At the r²SCAN, of the electrons alone, at long wavelengths level, Si₁₇C₁₈ (R3) shows a refractive index of 2.581 and a birefringence of 0.041.